[HSE] Tm3Au3Sb4 [I-43d] (remark: 4f levels left out): theoretical smallest direct gap = 1.17 eV, theoretical E_g^SOC = 0.88 eV, theoretical direct gap E_g,dir with spin-orbit coupling included = 1.05 eV
[HSE] cubic Rb₂LiBiCl₆ (rubidium lithium bismuth chloride) [No. 225]: theoretical smallest direct gap = 4.97 eV, theoretical E_g^SOC = 3.36 eV, theoretical direct gap E_g,dir with spin-orbit coupling included = 3.89 eV
[HSE] triclinic Cr₃(P₂O₇)₂ [No. 2]: theoretical smallest direct gap = 3.04 eV
[HSE06+D3] monoclinic SnIr₂O₇ (tin iridium oxide) [No. 15]: theoretical smallest direct gap = 0.41 eV, ρ = 9.47 g/cm³
[HSE] monoclinic C₁₂H₁₇ClFNO [No. 4]: theoretical smallest direct gap = 5.20 eV, theoretical E_g^SOC = 5.20 eV
[HSE] triclinic C₁₃H₁₄F₂N₆O₂ [No. 2]: theoretical smallest direct gap = 5.36 eV, theoretical E_g^SOC = 5.34 eV
[r2SCAN+U] LiNiIrF6 [P42nm]: theoretical smallest direct gap = 2.65 eV, theoretical E_g^SOC = 2.41 eV
[HSE] C4H10N2O2 [Pnma]: theoretical smallest direct gap = 6.12 eV, theoretical E_g^SOC = 6.12 eV